Calculated properties

Compound & Space group & Theory & Cell volume per atom [Å3/atom] \\
\hline
ZnHfMoO6 & P312 & r²SCAN & 11.3 \\